DFT results

With r²SCAN+D4, we obtain for LaTeCl (P4/nmm) a lowest optical vibration of 62 cm⁻¹, a highest vibration at Γ, with the longitudinal shift of 244 cm⁻¹, a total width of the hyperbolic ranges of 113 cm⁻¹ and a lowest polar vibration of 97 cm⁻¹.
Calculations on RbNi2Se3 (R-3m) with r²SCAN+rVV10 yield a lowest optical vibration of 53 cm⁻¹ and a highest vibration at Γ, with the longitudinal shift of 296 cm⁻¹.
Calculations on BN (No. 44) with r²SCAN+D4 yield a lowest optical vibration of 184 cm⁻¹, a highest vibration at Γ, with the longitudinal shift of 1610 cm⁻¹ and a total width of the hyperbolic ranges of 342 cm⁻¹.
With r²SCAN+rVV10, we obtain for ScBiPo3 (No. 12) a lowest optical vibration of 31 cm⁻¹ and a highest vibration at Γ, with the longitudinal shift of 208 cm⁻¹.
Calculations on CsSrBr3 (No. 62) with r²SCAN+rVV10 yield a lowest optical vibration of 27 cm⁻¹ and a top vibration frequency of 194 cm⁻¹.
With r²SCAN+rVV10, we obtain for BaAu2GeS4 (No. 23) a lowest optical vibration of 38 cm⁻¹ and a highest vibration at Γ, with the longitudinal shift of 388 cm⁻¹.
With r²SCAN+rVV10, we obtain for BiSeCl (No. 62) a lowest optical vibration of 14 cm⁻¹ and a highest vibration at Γ, with the longitudinal shift of 231 cm⁻¹.
Calculations on K4Cu12Se11 (No. 121) with r²SCAN+rVV10 yield a lowest optical vibration of 37 cm⁻¹, a highest vibration at Γ, without the longitudinal shift of 289 cm⁻¹ and a frequency of K in step with its own copies of 74 cm⁻¹.